Formula; Symmetry; System; Method; Remark; Result
Hf5Sn2C3; R-3m; -; HSE06; -; calculated band gap Eg 0.00 eV
Fe3Co2Al3; R3m; (10-11) surface, ending in Fe over Fe and Co and, on the other side, ending in Al over Co, Al, Fe and Al; r2SCAN; -; "surface energy averaged over both terminations 2.39 J m⁻²; mean tensile surface stress averaged over in-plane directions 1.8 N/m"
monoclinic SrCaLaSbO₆; Pc, no. 7; -; r2SCAN; signs depend on the cell's orientation; "piezoelectric charge coefficient d31 2.0 pC/N; piezoelectric charge coefficient d32 -2.4 pC/N; piezoelectric charge coefficient d33 -0.5 pC/N; piezoelectric charge coefficient d35 2.3 pC/N"
rhombohedral Ba₃Mo₂O₆N₂; R3̄m, no. 166; -; r2SCAN; has imaginary modes; "most negative phonon frequency -32 1/cm; maximum phonon frequency 1051 1/cm; highest Γ-point LO phonon wavenumber 1051 1/cm"
Zr6Pd5Pt; P-1; -; r2SCAN; -; "Zr 4d orbital occupancy per atom 3.0; occupied Zr 4d band center relative to the Fermi level -2.32 eV; Pd 4d orbital occupancy per atom 9.2; occupied Pd 4d band center relative to the Fermi level -3.76 eV; Pt 5d orbital occupancy per atom 8.9; occupied Pt 5d band center relative to the Fermi level -4.02 eV"
Pd7ZnSb2Te2; I4/mmm; -; r2SCAN; -; "average volume of palladium atoms by Bader partitioning 17.8 Å³; average volume of zinc atoms by Bader partitioning 11.6 Å³; average volume of antimony atoms by Bader partitioning 24.8 Å³; average volume of tellurium atoms by Bader partitioning 27.3 Å³"
trigonal Na₂Ta₂SeS₃; P3m1, no. 156; -; PBEsol; -; "elastic constant C13 39.99 GPa; elastic constant C33 136.4 GPa; elastic constant C44 41.84 GPa; Voigt-Reuss-Hill Poisson ratio ν_VRH 0.236; aggregate compressional wave velocity VP 4.739 km/s; S-wave velocity of the polycrystalline material 2.785 km/s"
orthorhombic CuAuZn₂; Pmmn, no. 59; -; r2SCAN; -; ρλ along the worst axis 9.37 ×10⁻¹⁶ Ω m²